At the HSEsol level, Ca2NbN3 (space group C2/c) shows a volume of the unit cell (Z = 4) of 359.1 Å³.